First-principles data

LaYGeS [R3m, rhombohedral] by r2SCAN+rVV10 => energy above hull 58 meV/atom, cohesive energy 5.63 eV/atom, states at Fermi level 0.21 per eV per atom, unenhanced Sommerfeld coefficient 2.04 mJ/(mol K²), density 5.37 g/cm³
Ti4NbCo [P4/mmm, tetragonal], +2.25% shear strain between [001] and [100] by PBEsol+DMFT => electronic heat capacity coefficient γ 20.634 mJ/(mol K²)
tetragonal Bi2Pd by PBEsol+DMFT => electronic heat capacity coefficient γ 3.006 mJ/(mol K²) [measured: Sommerfeld coefficient 7.56 mJ/(mol K²) (β, single crystal, specific heat)]
La2Ni4Ga3Sn [P-4m2, tetragonal] by DFT (r2SCAN) => energy above hull 24 meV/atom, cohesive energy 4.39 eV/atom, states at Fermi level 0.69 per eV per atom, unenhanced Sommerfeld coefficient 16.2 mJ/(mol K²), density 7.73 g/cm³, formation energy with spin-orbit coupling -0.561 eV/atom
Ca2Ni3 [Cmce, orthorhombic] by DFT (r2SCAN) => energy above hull 9 meV/atom, cohesive energy 3.73 eV/atom, states at Fermi level 0.49 per eV per atom, unenhanced Sommerfeld coefficient 5.75 mJ/(mol K²), density 4.80 g/cm³
La2Rh4ZnSb3 [P-4m2, tetragonal] by DFT (r2SCAN) => energy above hull 0.0 meV/atom, cohesive energy 4.78 eV/atom, states at Fermi level 0.50 per eV per atom, unenhanced Sommerfeld coefficient 11.8 mJ/(mol K²), density 8.88 g/cm³, formation energy with spin-orbit coupling -0.906 eV/atom
Sr2PtCoSi2 [P-4m2, tetragonal] by PBEsol+DMFT => electronic heat capacity coefficient γ 9.384 mJ/(mol K²)
Ni5RhPt4 [P4/mmm, tetragonal] by DFT (r2SCAN) => energy above hull 14 meV/atom, cohesive energy 5.24 eV/atom, states at Fermi level 0.96 per eV per atom, unenhanced Sommerfeld coefficient 22.6 mJ/(mol K²), density 15.04 g/cm³, formation energy with spin-orbit coupling -0.090 eV/atom
Ta2NbRu [P4/mmm] by PBEsol+DMFT => electronic heat capacity coefficient γ 5.156 mJ/(mol K²)
antiperovskite Ti3InC [Pm-3m] by DFT (r2SCAN) => vibrational entropy (50 K) 7.0 J/(mol K), vibrational entropy (100 K) 32.0 J/(mol K), vibrational entropy (200 K) 82.5 J/(mol K), vibrational entropy (298 K) 121.5 J/(mol K), vibrational entropy (600 K) 200.5 J/(mol K), vibrational entropy (1000 K) 262.0 J/(mol K)
amorphous Co0.53Fe0.27Hf0.14Si0.06 alloy by DFT (r2SCAN) (remark: a learned potential made the glass) => vibrational entropy at 300 K 3.72 k_B per atom, zero-point energy 35.6 meV/atom
W2Rh9Cu [P4/mmm, tetragonal] by DFT (r2SCAN) => energy above hull 12 meV/atom, cohesive energy 5.92 eV/atom, states at Fermi level 0.60 per eV per atom, unenhanced Sommerfeld coefficient 17.0 mJ/(mol K²), density 13.56 g/cm³, formation energy with spin-orbit coupling -0.179 eV/atom